Simulation summary

Compound  Symmetry  System  Method  Remark  Valence band maximum below the vacuum level [eV]
Rb2ZrMo3O12  C2/c  (100) surface, ending in O over O and Rb, from the bulk band edges  HSE06  -  8.16
barium tungsten oxide (Ba$_{2}$WO$_{5}$)  Pnma  (001) surface plane, top layer Ba, then O, from the bulk band edges  r2SCAN  -  3.97
intermetallic ZrNiCuAl (110)  F$\bar{4}$3m  4.3 Å thick  r2SCAN  -  4.02
antifluorite dimagnesium germanide (111)  -  top layer Mg, then Ge, from the bulk band edges  r2SCAN  -  3.22
LaCrO3  Pnma  (001) surface, ending in 2 O over O, from the bulk band edges  HSE06  -  6.12
LiCN$_{4}$H$_{2}$O  P$\bar{1}$  2D slab, 2-layer-thick film  r²SCAN+D3(BJ)  -  5.98
Ga$_{2}$AlP$_{2}$Sb (010)  Cm  6.0 Å thick  N12-SX  -  5.50
CsRb4Br5  Immm  (001) surface, 12.2 Å film  HSE12s  -  6.24
ordered Mg$_{0.8}$Cd$_{0.2}$S (10$\bar{1}$0)  P3m1  top layer Mg$_{5}$S$_{5}$, then Mg$_{3}$Cd$_{2}$S$_{5}$, from the bulk band edges  HSE06  -  6.65
CdGa4P4S  R3m  (11-20) surface, ending in CdGa4P4S over CdGa4P4S, from the bulk band edges  HSE06  -  5.77
potassium lithium magnesium oxide (KLiMgO$_{2}$)  C2/m  (110) surface plane, 9.5 Å thick  r2SCAN  -  3.75
ZrSnO4  I-4m2  (100) surface, 9.9 Å film  LDA  -  6.67
Ba2Ni2ClF7  P21/m  (100) surface, ending in 2 F over 2 F and Ba, from the bulk band edges  HSE06  -  7.53
BaSbO$_{2}$Cl (100)  Cmcm  5.8 Å thick  sX-LDA  -  6.82
Cs$_{2}$TiClBr$_{5}$ (100)  I4mm  3.7 Å thick  PBEsol  -  6.26
zinc orthosilicate (Zn$_{2}$SiO$_{4}$)  Fd$\bar{3}$m  (100) surface plane  r2SCAN  -  7.33
Sb$_{2}$Te$_{2}$S (100)  Pnma  -  r²SCAN+rVV10  -  4.82
LiRuF6  R-3  (10-14) surface, ending in F over F, from the bulk band edges  r2SCAN  -  9.19
barium aluminum oxide (BaAl$_{4}$O$_{7}$)  C2/c  (31$\bar{1}$) surface plane, top layer O (out of AlO), then half a plane of O, Al (out of AlO) and O, from the bulk band edges  HSE06  -  7.90
selenium monosulfide (SeS)  Fddd  (001) surface plane, top layer Se, then 2 S, from the bulk band edges  HSE06  -  5.48
VSe$_{2}$H  -  2D slab, double layer, interlayer rotation 180°, Se–Se eclipsed across the interface  LDA  -  5.87
scandium oxide bromide (ScOBr)  -  neutral Sc-on-Br antisite in a sheet, 24-atom supercell  HSE06  doubtful  2.96
potassium copper arsenide (K$_{2}$CuAs)  Cmcm  (100) surface plane  r²SCAN+rVV10  -  1.66
BaAu2O4  I41/a  (001) surface, ending in half a plane of Au over 2 O, from the bulk band edges  HSE06  -  6.51